DFT results

rVV10 gives BaCu2GeS4 (P3121) a unit cell volume (24 atoms) of 537.1 Å³.
PBEsol predicts that BiMn$_2$ (P4/nmm) (remark: not the ground state) has a volume of the unit cell of 100.8 Å³, a number of formula units Z of 2 and a volume per atom of 16.81 Å³.
HSE06 gives NiSeO$_3$ (Pnma) (remark: not the ground state) a volume of the unit cell of 220.4 Å³, a number of atoms in the cell of 20 and a volume per atom of 11.02 Å³.
r2SCAN predicts that SnAgCa$_2$ (Fm-3m) has a unit cell volume of 424.1 Å³ and a number of atoms in the cell of 16.
r2SCAN+rVV10 predicts that YCBr (C2/m) has a unit cell volume of 257.3 Å³ and a number of atoms in the cell of 12.
PBEsol gives Co2CuPtNi2Si6 (Pm) a cell volume of 157.7 Å³ and a number of formula units Z of 1.
r2SCAN gives SnAlGaCdP$_4$ (I-4) a unit cell volume (16 atoms) of 363.4 Å³.
r2SCAN+U gives SrCr2ReO6 (R-3) a volume of the unit cell (hexagonal axes, Z = 3) of 408.9 Å³ and a volume per atom of 13.63 Å³.
PBE gives rhombohedral In2AlGaS6 (R3, rhombohedral) a volume of the conventional unit cell (hexagonal axes) of 613.4 Å³, a number of formula units Z of 3 and a volume per atom of 20.45 Å³.
PBEsol gives BeLiN (P2$_1$/c) a unit cell volume of 100.6 Å³ and a number of atoms in the cell of 12.
PBEsol gives rock-salt ScP (Fm-3m) a cell volume (8 atoms) of 144.5 Å³.
PBEsol gives MnP-type PdSi (Pnma) a cell volume (8 atoms) of 116.5 Å³ and a volume per atom of 14.56 Å³.
PET-OMAD-S (machine-learned potential) predicts that GaAlAsSb (Pmm2) has a volume of the conventional unit cell of 103.0 Å³, a number of atoms in the cell of 4 and a volume per atom of 25.74 Å³.
r2SCAN+rVV10 predicts that Cr$_2$SiOSe$_4$ (C2/m) has a cell volume of 2673 Å³, a number of atoms in the cell of 128 and a volume per atom of 20.88 Å³.
r2SCAN predicts that Co$_5$NdP$_3$ (Pnma) has a volume of the conventional unit cell (Z = 4) of 448.9 Å³.
r2SCAN+rVV10 predicts that ScNH$_3$Cl$_3$ (P-1) has a unit cell volume of 529.6 Å³ and a number of atoms in the cell of 32.